[vdW-DF-cx] A15 Nb3Sn (Pm-3n): total magnetic moment per formula unit = 0.00 μB